Computed values

At the r2SCAN+rVV10 level, SnNaSbTe₃ [C2/m] shows a cell volume V of 746.6 Å³ and a number of atoms in the cell of 24.
According to DFT (PBEsol), Rb2NaAlCl6 [Fm-3m] has a cell volume V (40 atoms) of 1018 Å³.
According to r2SCAN+rVV10, TaRbCs₂Po₄ [I-42m] has a cell volume V of 756.0 Å³ and a number of formula units Z of 2.
According to DFT (PBE), MgSrGe [P4/nmm] has a cell volume V of 159.5 Å³, a number of atoms in the cell of 6 and a volume per atom of 26.59 Å³.
According to PBEsol+U, cubic perovskite NpBaO₃ has a cell volume V (Z = 1) of 85.75 Å³.
At the HSEsol level, Ag₂BaSe₂ [P-3m1] shows a cell volume V (Z = 1) of 128.6 Å³.
According to r2SCAN meta-GGA, ZnAuAg3 [Cm] has a cell volume V of 166.9 Å³, a number of atoms in the cell of 10 and a volume per atom of 16.69 Å³.
At the DFT (PBEsol) level, Sn₄Mn₄Y₃ [Immm] shows a cell volume V (Z = 2) of 454.8 Å³ and a volume per atom of 20.67 Å³.